Computed values

* intermetallic Pt$_2$PdNi$_3$ in No. 156: PBEsol+DMFT long-time d-shell moment in the paramagnet (maximum over sites) 0.546 μB, maximum equal-time d-shell moment 1.064 μB, quasi-particle mass in units of the bare band mass 2.300
* V$_4$CdO$_{10}$ (vanadium cadmium oxide) in No. 38, +0.75% [001] uniaxial strain: PBEsol+DMFT long-time d-shell moment in the paramagnet (maximum over sites) 1.021 μB, maximum equal-time d-shell moment 1.622 μB